First-principles data

PtFePbO₆ in P3̄; r²SCAN; net moment per formula unit 0.00 μB
TcV₂Nb₇Hf₂ in P4/mmm; r²SCAN; magnetic moment 0.00 μB/formula unit
Li4MnCo3O8 in R-3m; r²SCAN (remark: another spin order may be lower); net magnetic moment 13.92 μB/formula unit
Zr₂InSiN₅ in P4/ncc; r²SCAN; net moment 0.00 μB/formula unit
HfSrP₂ in R3̄m; r²SCAN; total magnetic moment 0.00 μB/formula unit
Ni₆Co₃Fe₂Mn in Pmm2; GGA-PBEsol (remark: another spin order may be lower); total magnetic moment per formula unit 16.21 μB
tungsten(II) chloride in Cmce; r²SCAN; magnetic moment per formula unit 0.00 μB
chalcopyrite silver gallium telluride; r2SCAN+rVV10; total spin moment 0.00 μB per formula unit
MoMnB3 in Cmcm; r²SCAN; magnetic moment per formula unit 0.00 μB
HgC6As in P3; r2SCAN+rVV10; total magnetic moment 0.00 μB/formula unit
ZnMg₃Na₄H₁₂ in P1̄; r²SCAN; total magnetic moment 0.00 μB per formula unit
Re₂VB₄ in Immm; GGA-PBE; magnetic moment 0.00 μB per formula unit
LaTlTe₂ in R3̄m; r2SCAN+rVV10; net magnetic moment 0.00 μB per formula unit
Si₃AsP₂ in P6̄2m; r2SCAN+rVV10; total spin moment per formula unit 0.00 μB
ScRh6SiP3 in P-6; r²SCAN; net moment per formula unit 0.00 μB
MgAg₃F₆ in P2₁/c; r²SCAN; total magnetic moment 1.0 μB per formula unit
delta-Al₃Ni₂; GGA-PBEsol; magnetic moment 0.00 μB/formula unit
Nd2Zn15Ge2 in R-3m; GGA-PBEsol (remark: 4f moments left out); magnetic moment 0.00 μB/formula unit
TiW3N6 in P63/mcm; r²SCAN; total magnetic moment 0.00 μB per formula unit
In₅Ni₃K₂Cs₂ in P3̄m1; r²SCAN; total magnetic moment per formula unit 0.00 μB
PBr3Cl14 in R3; r2SCAN+D3; net moment per formula unit 0.00 μB
Cr₂PbLiF₉ in C2/c; r²SCAN; net moment 0.00 μB/formula unit
Ru₃LiSi₂ in P6/mmm; GGA-PBEsol (remark: another spin order may be lower); magnetic moment 1.00 μB/formula unit
ZnNa₂Si₂O₆ in Fdd2; HSE; net magnetic moment 0.00 μB/formula unit